- Cd$_{8}$Te$_{7}$Se in F-43m: r2SCAN+rVV10 isochoric specific heat at 298 K 0.208 J/(g K)